Calculated properties

Formula  Symmetry  System  Theory  Result
cubic WMgSr<sub>2</sub>O<sub>6</sub>(100)  -  terminated by Sr<sub>2</sub>O<sub>2</sub> over MgWO<sub>4</sub>, from the bulk band edges  HSE06  surface electron affinity 1.25 eV
CaLa3Pt2  Pmc21  -  r²SCAN  reflectance (450 nm) 38 %; reflectance (550 nm) 53 %; reflectance (633 nm) 60 %; reflectance (650 nm) 61 %
MnMgO<sub>2</sub>  Pmmn, #59  -  r2SCAN+U  mean electron effective mass 0.35 electron masses
Cu<sub>2</sub>PdSr<sub>2</sub>  C2/c, #15  -  r²SCAN  mean Bader basin volume (Sr) 20.3 Å³; mean Bader basin volume (Pd) 29.6 Å³; mean Bader basin volume (Cu) 22.1 Å³